Computed values

Compound  Space group  Case  Functional  Remark  Result
orthorhombic Mg2AgF5  Cmcm  CB electrons  r2SCAN with spin–orbit coupling  -  Seebeck coefficient S at room temperature and doping concentration 1e+18 cm⁻³ -423 uV/K; Seebeck coefficient S at room temperature and doping concentration 1e+19 cm⁻³ -231 uV/K; Seebeck coefficient S at room temperature and doping concentration 1e+20 cm⁻³ -78 uV/K
orthorhombic SnAg2Te3  Cmc21  free holes  r2SCAN with spin–orbit coupling  The undoped crystal's own electrons and holes change the coefficient by 10 μV/K or more up to 10¹⁸ per cm³ at 300 K, up to 10¹⁹ at 600 K and up to 10²⁰ at 900 K, and the second set's often at heavier doping and lower temperature too. Those values, of which some even have their sign reversed, hang on the gap, and on giving electrons and holes the same relaxation time. r2SCAN usually makes a gap too narrow. HSE06 gives these bands a gap of 0.38 eV  Seebeck coefficient S at room temperature and doping concentration 1e+18 cm⁻³ 100 uV/K; Seebeck coefficient S at room temperature and doping concentration 1e+19 cm⁻³ 223 uV/K; Seebeck coefficient S at room temperature and doping concentration 1e+20 cm⁻³ 104 uV/K; Seebeck coefficient S at room temperature and doping concentration 1e+21 cm⁻³ 37 uV/K
AgC3N2H6S  P-1  electrons  r2SCAN with spin–orbit coupling  -  Seebeck coefficient S at room temperature and doping concentration 1e+18 cm⁻³ -531 uV/K; Seebeck coefficient S at room temperature and doping concentration 1e+19 cm⁻³ -334 uV/K; Seebeck coefficient S at room temperature and doping concentration 1e+20 cm⁻³ -151 uV/K; Seebeck coefficient S at room temperature and doping concentration 1e+21 cm⁻³ -38 uV/K
trigonal La2TeS2  P-3m1  CB electrons  r2SCAN with spin–orbit coupling  -  Seebeck coefficient S at room temperature and doping concentration 1e+18 cm⁻³ -500 uV/K; Seebeck coefficient S at room temperature and doping concentration 1e+19 cm⁻³ -304 uV/K; Seebeck coefficient S at room temperature and doping concentration 1e+20 cm⁻³ -129 uV/K; Seebeck coefficient S at room temperature and doping concentration 1e+21 cm⁻³ -42 uV/K
orthorhombic CaSr2O3  Fddd  free holes  r2SCAN with spin–orbit coupling  -  Seebeck coefficient S at room temperature and doping concentration 1e+18 cm⁻³ 684 uV/K; Seebeck coefficient S at room temperature and doping concentration 1e+19 cm⁻³ 487 uV/K; Seebeck coefficient S at room temperature and doping concentration 1e+20 cm⁻³ 299 uV/K; Seebeck coefficient S at room temperature and doping concentration 1e+21 cm⁻³ 151 uV/K
hexagonal AuK5As2  P63/mmc  CB electrons  HSE06 with spin–orbit coupling  -  Seebeck coefficient S at room temperature and doping concentration 1e+18 cm⁻³ -325 uV/K; Seebeck coefficient S at room temperature and doping concentration 1e+19 cm⁻³ -143 uV/K
tetragonal Bi4Pd4Zr3  I-42m  CB electrons  HSE06 with spin–orbit coupling  -  Seebeck coefficient S at room temperature and doping concentration 1e+18 cm⁻³ -352 uV/K; Seebeck coefficient S at room temperature and doping concentration 1e+19 cm⁻³ -165 uV/K; Seebeck coefficient S at room temperature and doping concentration 1e+20 cm⁻³ -70 uV/K; Seebeck coefficient S at room temperature and doping concentration 1e+21 cm⁻³ -50 uV/K
α-PbMgNa2  -  free holes  r2SCAN with spin–orbit coupling  The undoped crystal's own electrons and holes change the coefficient by 10 μV/K or more up to 10²⁰ per cm³ at 300 K, up to 10²⁰ at 600 K and up to 10²⁰ at 900 K, and the second set's often at heavier doping and lower temperature too. Those values, of which some even have their sign reversed, hang on the overlap, and on giving electrons and holes the same relaxation time. r2SCAN can close a real gap. HSE06 gives these bands no gap  Seebeck coefficient S at room temperature and doping concentration 1e+18 cm⁻³ 1 uV/K; Seebeck coefficient S at room temperature and doping concentration 1e+21 cm⁻³ 20 uV/K
rhombohedral MoBa3O6  R-3  free holes  HSE06 with spin–orbit coupling  The holes are so heavy that they may hop rather than move in bands, which the calculation assumes  Seebeck coefficient S at room temperature and doping concentration 1e+18 cm⁻³ 770 uV/K; Seebeck coefficient S at room temperature and doping concentration 1e+19 cm⁻³ 571 uV/K; Seebeck coefficient S at room temperature and doping concentration 1e+20 cm⁻³ 373 uV/K; Seebeck coefficient S at room temperature and doping concentration 1e+21 cm⁻³ 177 uV/K
monoclinic Sr2Sb2O2Te3  C2/m  free holes  HSE06 with spin–orbit coupling  -  Seebeck coefficient S at room temperature and doping concentration 1e+18 cm⁻³ 349 uV/K; Seebeck coefficient S at room temperature and doping concentration 1e+20 cm⁻³ 78 uV/K
monoclinic BiAs3S6  P21/m  free holes  r2SCAN with spin–orbit coupling  The undoped crystal's own electrons and holes change the coefficient by 10 μV/K or more up to 10¹⁹ per cm³ at 900 K, and the second set's often at heavier doping and lower temperature too. Those values hang on the gap, and on giving electrons and holes the same relaxation time. r2SCAN usually makes a gap too narrow. HSE06 gives these bands a gap of 1.26 eV  Seebeck coefficient S at room temperature and doping concentration 1e+18 cm⁻³ 577 uV/K; Seebeck coefficient S at room temperature and doping concentration 1e+19 cm⁻³ 380 uV/K; Seebeck coefficient S at room temperature and doping concentration 1e+20 cm⁻³ 189 uV/K; Seebeck coefficient S at room temperature and doping concentration 1e+21 cm⁻³ 28 uV/K
rhombohedral K4RuN6O12  R-3  CB electrons  HSE06 with spin–orbit coupling  The electrons are so heavy that they may hop rather than move in bands, which the calculation assumes  Seebeck coefficient S at room temperature and doping concentration 1e+18 cm⁻³ -748 uV/K; Seebeck coefficient S at room temperature and doping concentration 1e+19 cm⁻³ -550 uV/K; Seebeck coefficient S at room temperature and doping concentration 1e+20 cm⁻³ -352 uV/K; Seebeck coefficient S at room temperature and doping concentration 1e+21 cm⁻³ -162 uV/K
trigonal GaGeAsSe  P3m1  CB electrons  HSE06 with spin–orbit coupling  -  Seebeck coefficient S at room temperature and doping concentration 1e+18 cm⁻³ -471 uV/K; Seebeck coefficient S at room temperature and doping concentration 1e+19 cm⁻³ -278 uV/K; Seebeck coefficient S at room temperature and doping concentration 1e+20 cm⁻³ -124 uV/K; Seebeck coefficient S at room temperature and doping concentration 1e+21 cm⁻³ -45 uV/K
orthorhombic PbCa3H2  Cmcm  CB electrons  r2SCAN with spin–orbit coupling  The undoped crystal's own electrons and holes change the coefficient by 10 μV/K or more up to 10¹⁸ per cm³ at 300 K, up to 10¹⁹ at 600 K and up to 10¹⁹ at 900 K, and the second set's often at heavier doping and lower temperature too. Those values hang on the gap, and on giving electrons and holes the same relaxation time. r2SCAN usually makes a gap too narrow. HSE06 gives these bands a gap of 0.26 eV  Seebeck coefficient S at room temperature and doping concentration 1e+18 cm⁻³ -263 uV/K; Seebeck coefficient S at room temperature and doping concentration 1e+19 cm⁻³ -183 uV/K; Seebeck coefficient S at room temperature and doping concentration 1e+20 cm⁻³ -54 uV/K
GaAl2Te3  C2/m  holes  HSE06 with spin–orbit coupling  -  Seebeck coefficient S at room temperature and doping concentration 1e+18 cm⁻³ 505 uV/K; Seebeck coefficient S at room temperature and doping concentration 1e+19 cm⁻³ 309 uV/K; Seebeck coefficient S at room temperature and doping concentration 1e+20 cm⁻³ 130 uV/K; Seebeck coefficient S at room temperature and doping concentration 1e+21 cm⁻³ 28 uV/K
cubic IrBaNaH6  F-43m  CB electrons  r2SCAN with spin–orbit coupling  -  Seebeck coefficient S at room temperature and doping concentration 1e+18 cm⁻³ -538 uV/K; Seebeck coefficient S at room temperature and doping concentration 1e+19 cm⁻³ -341 uV/K; Seebeck coefficient S at room temperature and doping concentration 1e+20 cm⁻³ -157 uV/K; Seebeck coefficient S at room temperature and doping concentration 1e+21 cm⁻³ -43 uV/K